[PBE0] HfZrO4 in Pc, Al on Hf's site next to C on O's site, an ordered alloy: binding energy (positive if they attract) (Al_Hf(-1) + C_O(+1) → Al_Hf–C_O(0)) = 1.37 eV, binding energy (positive if they attract) (Al_Hf(-1) + C_O(-2) → Al_Hf–C_O(-3)) = -0.27 eV
[r2SCAN] monoclinic Pd5Se4 in P2_1/c, no. 14: density = 8.31 g/cm³, energy above competing phases = 30 meV/atom, cohesive energy = 3.73 eV/atom, states at Fermi level = 0.39 per eV per atom
[MS1] Y2Pt4Al3Sn in C222: density of states within about 0.4 eV of the Fermi level = 0.453 states/eV per atom
[r2SCAN+rVV10] triclinic C14H6Ag2N2O10U in P-1, no. 2: density = 3.51 g/cm³